Simulation summary

formula & symmetry & theory & result \\
\hline
cerium niobium oxide CeNb$_{5}$O$_{14}$ & P2$_{1}$/m & r²SCAN & volume of the unit cell 541.2 Å³; number of formula units Z 2; volume per atom 13.53 Å³ \\
titanium iridium carbide Ti$_{6}$IrC$_{4}$ & Cmcm & r²SCAN & unit cell volume 524.0 Å³; number of atoms in the cell 44 \\
Ca4Pt2AgAu & R-3m & r²SCAN & conventional cell volume (hexagonal axes) 534.7 Å³; number of atoms in the cell 24 \\
lanthanum silver oxide La$_{3}$AgO$_{6}$ & P2/m & r²SCAN & conventional cell volume 154.8 Å³; number of atoms in the cell 10; volume per atom 15.48 Å³ \\
Al$_{2}$In$_{2}$P$_{2}$AsSb & P1 & HSE06 & unit cell volume (8 atoms) 204.4 Å³; volume per atom 25.55 Å³ \\
BaAuBi intermetallic & P6$_{3}$/mmc & LDA & cell volume V (6 atoms) 183.8 Å³; volume per atom 30.63 Å³ \\
gadolinium ruthenium iridium silicide GdRuIrSi$_{2}$ & I-4m2 & r²SCAN & cell volume (Z = 2) 166.3 Å³ \\
cubic BaSi$_{2}$ & P4$_{1}$32 & PET-OMat-S (machine-learned potential) & unit-cell volume (12 atoms) 310.6 Å³; volume per atom 25.88 Å³ \\
Mg$_{5}$Se$_{2}$Te$_{3}$ & C2/m & PBE & cell volume V 487.1 Å³; number of atoms in the cell 20 \\
HfSiC$_{2}$ & P6$_{3}$mc & PBEsol & unit cell volume 103.8 Å³; number of atoms in the cell 8 \\
IrCo$_{2}$AgAl$_{4}$ intermetallic & R-3m & r²SCAN & unit cell volume (hexagonal axes) 312.7 Å³; number of formula units Z 3; volume per atom 13.03 Å³ \\
potassium lead tin oxide K$_{2}$PbSnO$_{4}$ & P-6m2 & r²SCAN & unit cell volume 159.8 Å³; number of formula units Z 1; volume per atom 19.98 Å³ \\